Calculated properties

B2 ZnMn; SevenNet-l3i5 (machine-learned potential); volume of the conventional unit cell: 27.02 Å³; number of atoms in the cell: 2; volume per atom: 13.51 Å³